Computed values

r2SCAN+rVV10 predicts that Cl₄GaHg (P1̄, no. 2) has an electron effective mass along a direction 11° from [001] of 1.9 mₑ, a m_e* at 10° from [11̄0] of 2.8 mₑ and a m_e* at 23° from [111̄] of 4.5 mₑ.

r2SCAN+U+rVV10 predicts that Cl₃FrMn (P6₃/mmc, no. 194) has a m_e* in the ab plane of 3.8 mₑ and an electron effective mass along c of 6.5 mₑ.

r2SCAN predicts that Rb2U2O7 (P21/c) has a b-axis electron effective mass of 4.3 mₑ and an electron effective mass along c of 5.0 mₑ.

r2SCAN gives Ba7Hf(BO3)6 (R-3) a m_e* in the ab plane of 0.79 mₑ and an electron effective mass along c of 0.74 mₑ.

r2SCAN+rVV10 gives K2MgCdAs2 (P-4m2) a m_e* in the ab plane of 0.13 mₑ and an electron effective mass along c of 0.18 mₑ.

r2SCAN+rVV10 gives AlBr₇Zr (Pc, no. 7) a b-axis electron effective mass of 4.5 mₑ and an electron m* at 2° relative to the a axis of 14 mₑ.

r2SCAN+rVV10 gives As₃K₄ (Cmcm, no. 63) an electron effective mass m_e* along the a direction of 0.28 mₑ, an electron effective mass along c of 1.4 mₑ and a b-axis electron effective mass of 15 mₑ.

r2SCAN+rVV10 predicts that CsMnNpS₃ (P2₁/m, no. 11) has an electron effective mass along [101] of 0.95 mₑ, a b-axis electron effective mass of 2.3 mₑ and a m_e* at 2° from [101̄] of 5.1 mₑ.